When tetragonal Fe2Pd2Sc3Zr in I4mm, tetragonal is calculated with PBEsol, the bulk modulus B0 is 137 GPa.
We ran HSE06 on CaCu3Ge in P4mm and found that its lowest optical phonon frequency at Γ (imaginary shown as negative) is 43.00 cm-1.
We ran r2SCAN+rVV10 on Cs2CeScSe4 in P-3m1 and found that its calculated direct gap Eg^dir is 0.48 eV.
We ran r²SCAN on orthorhombic Au7Cu5La in Imm2, orthorhombic and found that its bare Drude plasma energy is 4.56 eV, its lowest unscreened intraband plasma energy over electric-field directions is 3.83 eV, its plasmonic FOM (−Re ε/Im ε) at 633 nm is 0.79, its total solar absorptance of an opaque surface is 31 %, its luminous transmittance of a 10 nm thick film is 33 % and its bandwidth of hyperbolic dispersion is 0.00 eV.
When the H_i defect in rhombohedral Al2MgO6Ti in R3, rhombohedral is calculated with r2SCAN with HSE06 band edges, the zero-phonon line (ZPL) for hole capture at q = -1 is 4.13 eV, the structural relaxation energy after a defect of charge -1 captures a hole is 2.09 eV, the luminescence peak if a centre of charge -1 captures a hole radiatively is 2.04 eV and the full width at half maximum of the emission band at room temperature for hole capture at charge -1 is 1.12 eV.
We ran r2SCAN+U shifted to the HSE06 gap on monoclinic FeO4VZn in C2/m, monoclinic and found that its refractive index in the long-wavelength limit is 2.26, its high-frequency dielectric constant ε∞ is 5.10, its RI at 589 nm is 2.65, its optical birefringence (λ → ∞) is 0.120, its birefringence Δn at 589 nm is 0.352 and its direct optical absorption onset E_onset at 1 μm⁻¹ is 1.85 eV.
When positive charge carriers (holes) in chalcopyrite Sb2SiZn is calculated with HSE06 with spin–orbit coupling, the thermopower at room temperature for a doping level of 1e+18 cm⁻³ is 369 uV/K, the thermopower at room temperature for a doping level of 1e+19 cm⁻³ is 198 uV/K and the thermopower at room temperature for a doping level of 1e+20 cm⁻³ is 69 uV/K.
We ran r2SCAN+rVV10 on the ThNi2(0001)/hexagonal MoTe2(0001) interface and found that its shortest interfacial contact distance is 2.50 Å and its interface dipole potential step ΔV is 0.315 eV.
We ran PET-OMat-S (machine-learned potential) on InAl3Sb4 in P3m1 (+2% biaxial strain in the (11-20) plane) and found that its lowest optical phonon frequency at Γ (imaginary shown as negative) is 33.60 cm-1.
When trigonal BaBiO6P in P312, trigonal is calculated with PBEsol, the c33 is 122.0 GPa, the c44 is 35.08 GPa, the polycrystalline Poisson's ratio ν (Hill average) is 0.320, the isotropic aggregate VP is 5.078 km s⁻¹, the transverse sound velocity vt of the polycrystalline aggregate is 2.611 km s⁻¹ and the θD^el is 356.9 K.
When Ni3Bi2 in Ibam is calculated with r²SCAN, the nearest-neighbour Ni–Ni distance is 2.22 Å and the dNN(Ni–Bi) is 2.65 Å.
When tetragonal FeIrLaSi2 in I-4m2, tetragonal is calculated with PBEsol, the lowest optical phonon frequency at Γ (imaginary shown as negative) is 128.4 cm-1.